First-principles data

compound & symmetry & case & method & result \\
\hline
LaPtIn (11-21) surface & P-62m, #189 & top layer 2 Pt, then 2 La and, on the other side, top layer PtIn, then La & r²SCAN & mean surface energy γ 0.98 J m⁻²; average of the principal surface stresses (mean of both faces, tension positive) 1.2 N/m \\
I41/a ZrGeO4(112) on P21/m V2O5(001) & - & - & r²SCAN+rVV10 & work per unit area to separate the interface into two free surfaces 0.47 J m⁻²; shortest distance across the interface 1.97 Å; interface dipole barrier 0.62 eV \\